LuInO3 in R3c, on the lattice of LuBiO3 by DFT-PBEsol => direction-averaged hole mass m_h (harmonic mean) 0.694 mₑ, shear modulus (VRH average) 50.33 GPa, Young's modulus (Voigt–Reuss–Hill average) 125.5 GPa, c11 168.3 GPa, c12 61.72 GPa, c13 37.86 GPa